| formula | space group | case | method | remark | result | expt. |
|---|---|---|---|---|---|---|
| tetragonal Cs2AgMnCl6 | P4_2/mnm | - | PBE | - | volumetric mass density 3.61 g/cm^3; decomposition energy (negative if stable) -11 meV/atom; cohesive energy (E_coh) 3.03 eV/atom | - |
| hexagonal niobium carbide | P-6m2 | on the lattice of NbN | LDA | - | C13 199.1 GPa; C33 862.8 GPa; C44 67.99 GPa; Poisson's ratio (Voigt–Reuss–Hill average) 0.342; longitudinal sound speed in the polycrystalline material 8.168 km s⁻¹; polycrystalline transverse sound velocity 4.002 km s⁻¹ | unstrained NbC (fcc, Fm-3m): Poisson's ratio = 0.21 |
| monoclinic europium orthosilicate | C2/m | gap: HSE06, wavelength: 589, thickness: 500 | r2SCAN | - | calculated EP at the smallest direct gap 0.03 eV | - |
| tetragonal CaCe2PbN | P4/mmm | - | r2SCAN | - | maximum on-site magnetic moment 0.98 Bohr magnetons; magnetisation μ0M 0.23 T; abs((N_↑ − N_↓)/(N_↑ + N_↓)) at EF 41 % | - |
| monoclinic Cs2ZnSiTe4 | C2 | - | r2SCAN | - | E_form -0.79 eV/atom | - |
| half-Heusler magnesium silver antimonide | - | at 6 GPa | WC | - | average DOS within approximately ±0.2 eV of the Fermi level 0.141 states/eV per atom | - |
| BiI3-type chromium(III) chloride | - | u: 6.4, double counting: following, kelvin: 600 | PBEsol+DMFT at 600 K with U = 6.4 eV | - | share of the density of states projected onto magnetic ions at the poorer gap edge in dynamical mean-field theory (0 if there is no gap or a wide band sets it) 69 % | - |
| LiBe2H5 | P21 | - | PBE | - | magnetic moment per atom 0.00 μ_B/atom | - |
| hexagonal Li3Pb7 | P6_3mc | - | r2SCAN | - | mean atomic volume 26.8 Å3/atom | - |
| rutile tin dioxide | - | +1.5% biaxial strain in the (001) plane | LDA | - | electron band mass 0.18 m₀ | unstrained SnO2 (P42/mnm): electron mass = 0.3 m_e (density-of-states) |
| trigonal LaNpIr3In | P-3m1 | - | r2SCAN | - | volumetric mass density 14.88 g/cm^3; cohesive energy (E_coh) 5.97 eV/atom; D(EF) 0.534 per eV per atom | - |
| trigonal CoIr2Al3 | P-3m1 | - | PET-OMAD-S (machine-learned potential) | - | VRH shear modulus G 99.93 GPa; E_Hill 259.0 GPa; highest zone-center phonon frequency of the computed cell 357.0 cm⁻¹; E_mix (ref. CoAl and IrAl, both Pm-3m) 8.547 meV/atom; Poisson's ratio (Voigt–Reuss–Hill average) 0.296; longitudinal sound speed in the polycrystalline material 5.508 km s⁻¹ | - |
| wurtzite AlAs | P63mc | (10-10) surface, 13.9 Å film | PET-OMAD-S (machine-learned potential) | - | surface energy σ 0.70 J m-2 | - |
| cubic Ga3BP4 | P-43m | - | PBEsol | - | mean atomic volume 17.7 Å3/atom | - |
| hexagonal Zr5Pb3Se | P6_3/mcm | - | r2SCAN | - | mean atomic volume 22.4 Å3/atom | - |
| vanadium tetrafluoride | - | 2D slab | LDA | - | largest local spin magnetic moment μ_spin 0.948 Bohr magnetons | - |
| monoclinic AgAlSSe | Cc | +1.5% biaxial strain in the (010) plane, other dimensions held | HSE06@PBE | - | calculated minimum direct energy gap 2.426 eV | - |
| hexagonal cadmium telluride (11-20) | P6_3mc | 4.6 Å film | PBEsol+D3 | - | surface ionization potential (IP) 5.50 eV | CdTe (F-43m): surface ionisation energy = 5.7 eV |
| wulfenite (lead molybdate) | - | - | PBE | - | E_form -1.88 eV/atom | formation enthalpy = -1051.9 kJ/mol (wulfenite, 298.15 K) |
| Cu3Au-type ScIr3 | - | - | PBE | - | mean atomic volume 15.3 Å3/atom | - |
| W3MoSe8 | P-6m2 | I substituting for Se (site 1 of 4), 1 in 24 | PBE+D3(BJ) | doubtful | total magnetic moment per cell 0.358 Bohr magnetons; largest local spin magnetic moment μ_spin 0.076 Bohr magnetons | - |
| BMe2Cl, 120 °C | - | - | PBE-D3 | - | reaction energy E_rxn on the oxide substrate -0.37 eV; decimal logarithm of the selectivity in favour of oxide -3.44; log₁₀ of the exposure P·t required to coat the hole, in Pa·s 1.41 | - |
| triclinic Na2TiMoO6 | P-1 | - | HSE06 | - | E_form -2.35 eV/atom | - |
| PdBr2 | Pnnm | - | r2SCAN+rVV10 | - | magnetic moment per atom 0.00 μ_B/atom | - |